Calculated properties

| Compound | Space group | Method | Result |
|---|---|---|---|
| TiRu<sub>2</sub>NiAl<sub>2</sub> | P4mm | PET-OMat-S (machine-learned potential) | unit-cell volume 81.45 Å³; number of atoms in the cell 6 |
| LiHfRhGe | F-43m | MS1 | unit-cell volume (16 atoms) 232.6 Å³; volume per atom 14.54 Å³ |
| Zr<sub>2</sub>Sn<sub>2</sub>PtS<sub>10</sub> | P-3m1 | rVV10 | unit-cell volume (Z = 1) 337.2 Å³ |
| RaAcAgTe<sub>3</sub> | Cmcm | r²SCAN+rVV10 | unit-cell volume 883.4 Å³; number of formula units Z 4 |
| vacancy-ordered double perovskite Rb<sub>2</sub>SnCl<sub>6</sub> | - | PET-OMAD-S (machine-learned potential) | unit-cell volume 1029 Å³; number of atoms in the cell 36 |
| TiWN<sub>3</sub> | Cmcm | r²SCAN | unit-cell volume (Z = 8) 442.4 Å³; volume per atom 11.06 Å³ |
| PbGe5Si2 | Pmm2 | PET-OMAD-S (machine-learned potential) | unit-cell volume 190.9 Å³; number of formula units Z 1 |
| CsOH | Pnma | PBE0 | unit-cell volume 252.1 Å³; number of formula units Z 4 |
| Cs<sub>2</sub>ZnMn<sub>2</sub>S<sub>4</sub> | P4<sub>2</sub>/nnm | r²SCAN+rVV10 | unit-cell volume 462.4 Å³; number of atoms in the cell 18 |
| Ba6Zn5Ga5Si2 | P-6m2 | r²SCAN | unit-cell volume 503.8 Å³; number of atoms in the cell 18 |
| Ru<sub>2</sub>Pt<sub>3</sub> | R-3m | SevenNet-0 (machine-learned potential) | unit-cell volume (hexagonal axes) 226.4 Å³; number of formula units Z 3 |
| Cd<sub>2</sub>TeCl<sub>2</sub> | P-3m1 | HSE06+D3(BJ) | unit-cell volume 127.0 Å³; number of atoms in the cell 5 |
| CsI | P6<sub>3</sub>/mmc | GGA-PBE | unit-cell volume 2602 Å³; number of formula units Z 8 |
| Sm<sub>2</sub>Rh<sub>6</sub>BC | Fm-3m | GGA-PBEsol | unit-cell volume (Z = 4) 577.8 Å³ |
| V<sub>2</sub>GaC | P6<sub>3</sub>/mmc | HSE12 | unit-cell volume 91.96 Å³; number of atoms in the cell 8 |
| Ta2NbC3 | Immm | r²SCAN | unit-cell volume (12 atoms) 133.9 Å³; volume per atom 11.16 Å³ |